## Y$_2$Ni$_6$Ga (space group #12)
r²SCAN results
abs. cross section per particle volume (small sphere in water, 400–700 nm): 16 μm²/μm³
abs. cross section per particle volume (small sphere in water, 700–1350 nm): 4.5 μm²/μm³

## CaSc$_4$Zn$_5$(110) surface (space group #123), d$_{slab}$ = 9.5 Å
GGA-PBEsol results
WF: 3.68 eV

## BaAu$_2$In$_2$ (space group #12)
r²SCAN results
D(E$_F$): 0.51 per eV per atom

## GdHoCu$_2$O$_2$Se$_2$ (space group #99)
r2SCAN shifted to the HSE06 gap results
static index of refraction (electronic only): 2.61
clamped-ion dielectric permittivity ε(∞): 6.81
refractive index n (λ = 589 nm): 2.81
optical anisotropy Δn in the long-wavelength limit: 0.081
birefringence (λ = 589 nm): 0.136
threshold energy for direct absorption of 1 per micrometer: 2.44 eV

## Sr$_5$As$_4$ (space group #64), conduction electrons
HSE06 + spin-orbit coupling results
S (600 K, doping 1e+18 cm⁻³): -731 μV/K
S (600 K, doping 1e+19 cm⁻³): -533 μV/K
S (600 K, doping 1e+20 cm⁻³): -336 μV/K
S (600 K, doping 1e+21 cm⁻³): -142 μV/K

## Cs$_2$Cd$_2$O$_3$ (space group #12)
r2SCANh results
net magnetic moment μ: 0.00 μB per atom

## AsSeCl, neutral As$_{Se}$ in a sheet, 36-atom simulation cell
TASK results
theoretical largest energy gap near the Fermi level: 1.726 eV
theoretical occupied-unoccupied gap: 0.000 eV

## Li$_2$ScBiTe$_4$ (space group #10)
rev-vdW-DF2 results
orientationally averaged effective hole mass (harmonic average): 0.215 mₑ
modulus of rigidity (Hill average): 21.86 GPa
modulus of elasticity (Hill average): 54.50 GPa
Poisson's ratio (Voigt–Reuss–Hill average): 0.247
speed of sound (longitudinal, polycrystalline): 3.371 km/s

## Ge$_3$Si (space group #63)
r²SCAN results
unit-cell edge length a: 7.938 Å
lattice constant b: 11.21 Å
lattice parameter c: 3.967 Å

## BiCu$_2$O$_4$ (space group #88)
r²SCAN results
minimum bismuth–oxygen bond distance d$_{min}$: 2.47 Å

## BiSbTe$_3$ (space group #12)
LDA results
DOS within ~0.2 eV of E$_F$: 0.125 states/eV per atom

## Mg$_3$Co$_2$Ga$_7$ (space group #15)
r²SCAN results
V$_{zz}$ at the Co nucleus: -1.09 ×10²¹ V/m²
η of the EFG at Co: 0.47
Co quadrupolar coupling magnitude: 11.0 MHz
maximum cobalt nuclear quadrupole resonance (NQR) frequency: 2.31 MHz